Simulation summary

amorphous 55Ta$_2$O$_5$–7.8GeO$_2$–37.2TeO$_2$ (mol%) / r2SCAN+rVV10 (remark: a learned potential made the glass) / mass density 6.86 g/cm^3